Simulation summary

crystal & symmetry & case & method & remark & result \\
\hline
Pt2CaO6 & P-31m & - & DFT-r2SCAN & - & stiffness coefficient c11 225 GPa; stiffness coefficient c12 129 GPa; stiffness coefficient c13 75.3 GPa; stiffness coefficient c33 96.8 GPa; stiffness coefficient c44 47.8 GPa; stiffness coefficient c15 7.4 GPa \\
NH4Ti(C2O4)2·2H2O & P6422 & - & r2SCAN+U+rVV10 & - & E(VB) − E(VB−1) in the spin channel of the valence-band maximum 0.00 eV \\
Ag2Pd5La & C2/m & palladium-site lithium (next to 4 Ag, 2 La and 6 Pd), 1 in 20 & HISS & doubtful: the average over energy may be far from the value at the Fermi level itself, and can even change the other way & mean density of states in a window of roughly ±0.4 eV centred on E_F 0.164 states/eV per atom \\
Cu2Mg3Y4 & C2/m & - & DFT-r2SCAN & - & V_zz(Cu) 4.36 ×10²¹ V/m²; electric field gradient asymmetry η at the copper nucleus 0.10; abs(C_Q) for Cu 23.2 MHz; maximum copper nuclear quadrupole resonance (NQR) frequency 11.6 MHz \\
Pt(111)/WSi-terminated W5Si3(110) (W5Si3 type) interface & - & - & r2SCAN+rVV10 & this method failed its lab check & ideal work of separation 5.14 J m⁻²; interfacial work of adhesion (bounded above by 2γ of the metal) 4.20 J m⁻²; contact angle θ 0 degrees \\
Au8Ba3 & Immm & - & DFT-r2SCAN & - & average net Bader charge per Ba atom 1.40 e; average net Bader charge per Au atom -0.53 e \\
SrCa3Au & Pm-3m & - & DFT-r2SCAN & - & interband ε_2 averaged over 800–2500 nm 26 \\
Bi2NdO4Br & P4/mmm & oxygen-site nitrogen & r2SCAN with HSE06 band edges & - & unpaired electron number in the q = +2 state 1; unpaired electron number in the q = +1 state 0.00; unpaired electron number in the q = 0 state 1; unpaired electron number in the q = -1 state 0.00 \\
Cm3ReN6 & Cmc21 & - & DFT-r2SCAN & - & formation enthalpy -1.0 eV/atom \\
BaEuCN2Br2 & Cm & - & DFT-HSE06 & - & calculated lowest direct bandgap 3.22 eV \\
copper(III) oxide (Cu2O3) & Ia-3 & - & DFT-r2SCAN & - & V_zz(O) -8.07 ×10²¹ V/m²; electric field gradient asymmetry η at the oxygen nucleus 0.60; abs(C_Q) for O 5.00 MHz; maximum oxygen nuclear quadrupole resonance (NQR) frequency 1.41 MHz \\
BeSiAsP & Cc & beryllium-site aluminum & r2SCAN with HSE06 band edges & - & trap level E_t − E_v (+/0) 1.67 eV; trap depth E_c − E_t (+/0) 0.04 eV \\
NbFeSi & Pnma & - & DFT-r2SCAN & - & total magnetic moment per atom 0.0 μ_B/atom \\
Al2B3N4P & Imm2 & - & DFT-PBEsol & - & electron effective mass 0.51 m_e \\
PtRuNb14 & Cmmm & - & DFT-r2SCAN & - & avg. Bader vol. (Nb) 16.9 Å³; avg. Bader vol. (Ru) 20.0 Å³; avg. Bader vol. (Pt) 22.4 Å³ \\
alpha-gallium oxide & R-3c & gallium-site zinc, in the growth that favours it most & r2SCAN with HSE06 band edges & - & formation energy in the 0 charge state with the Fermi level at the valence band maximum 2.21 eV; formation energy in the -1 charge state with the Fermi level at the valence band maximum 3.65 eV \\